crystal & space group & theory & unit cell volume (12 atoms) [Å³] \\
\hline
BiInO$_{4}$ & P2/c & HSE06+D3 & 151.8 \\